EuGd(PO4)2 (I-4m2) / DFT (r2SCAN) / volume of the unit cell (24 atoms) 300.7 Å³ / volume per atom 12.53 Å³
orthorhombic Al2As2GaSb (Imm2) / hybrid DFT (HSE06) / unit-cell volume 298.4 Å³ / number of formula units Z 2
tetragonal CuRhScSi2 (I-4m2) / DFT (PBEsol) / cell volume (10 atoms) 147.1 Å³
cubic AuNa3O (Pm-3m) / DFT (PBE) / unit-cell volume (Z = 1) 98.35 Å³
tetragonal Ni2PdRuSi8 (P4/mmm) / mBEEF / volume of the unit cell 167.0 Å³ / number of formula units Z 1
CsRbLi4As2 (Pmm2) / PBEsol+D3(BJ) / volume of the unit cell 189.7 Å³ / number of formula units Z 1
orthorhombic ordered In0.5Al0.5P0.75Sb0.25 (Cmm2) / DFT (PBE) / unit cell volume (16 atoms) 413.1 Å³ / volume per atom 25.82 Å³
trigonal Ba8Nb4O24Ti3 (P3m1) / r2SCAN+rVV10 / volume of the conventional unit cell 543.3 Å³ / number of atoms in the cell 39
tetragonal MoSi2Ti5 (P-4m2) / DFT (PBEsol) / conventional cell volume (Z = 1) 118.5 Å³
monoclinic HO5Rb5Si (C2/m) / DFT (r2SCAN) / volume of the conventional unit cell (48 atoms) 912.5 Å³ / volume per atom 19.01 Å³
rhombohedral C2Ga13 (R-3m) / PBE+D3(BJ) / unit cell volume (hexagonal axes, Z = 3) 890.8 Å³ / volume per atom 19.80 Å³
KS3 (C2) / DFT (LDA) / cell volume 413.0 Å³ / number of formula units Z 4
cubic perovskite SrCoO3 (Pm-3m) / DFT (r2SCAN) / unit cell volume (Z = 1) 54.80 Å³ / volume per atom 10.96 Å³
BaSrTc2O6 (P4/mmm) / hybrid DFT (HSE06) / volume of the unit cell 126.4 Å³ / number of formula units Z 1 / volume per atom 12.64 Å³
tetragonal CsF4H2K (I422) / DFT (LDA) / unit-cell volume 239.5 Å³ / number of formula units Z 2 / volume per atom 14.97 Å³
monoclinic GeN4Si2 (Pm) / MACE-MPA-0+D3(BJ) (machine-learned potential) / cell volume 154.7 Å³ / number of formula units Z 2
orthorhombic CuNaS3V (Pnma) / DFT (r2SCAN) / unit cell volume 467.5 Å³ / number of atoms in the cell 24 / volume per atom 19.48 Å³
orthorhombic ordered PbHf0.5Ti0.5O3 (Imm2) / MS0 / unit cell volume (20 atoms) 283.5 Å³
rhombohedral Ca4GeO6 (R-3c) / DFT (r2SCAN) / conventional cell volume (hexagonal axes, Z = 6) 815.8 Å³
NaCuUTe3 (Cmcm) / r2SCAN+rVV10 / volume of the conventional unit cell (Z = 4) 697.4 Å³
trigonal BaF6HgNi (P-31c) / r2SCAN+U / volume of the unit cell (18 atoms) 307.6 Å³
xenotime-type O4PSc / r2SCAN+rVV10 / cell volume 249.6 Å³ / number of formula units Z 4
orthorhombic Al4As2NP (Pmm2) / PBE+D3(BJ) / cell volume V (8 atoms) 159.4 Å³
orthorhombic CaO2 (Pna2_1) / DFT (r2SCAN) / cell volume V (12 atoms) 148.8 Å³